Hf2Mg2SrO7 [I4/mmm] by r2SCAN+D3(BJ) -> hole eff. mass (directional harmonic avg.) 1.664 m_0
Mn3IrGe [P213], dilute As solute by DFT-r2SCAN (remark: it replaces Ge; with a chemical potential of -0.21 eV for the replaced atom) -> ΔH_sol (elemental solute reference) 0.06 eV
Ru2Sc3Y [P4/mmm] by DFT-r2SCAN -> reflectance at a wavelength of 450 nm 45 %, reflectance at a wavelength of 550 nm 46 %, reflectance at a wavelength of 633 nm 48 %, reflectance at a wavelength of 650 nm 51 %
Pb4Ni4Y3 [Immm] by DFT-HSE06 -> calculated band gap Eg 0.00 eV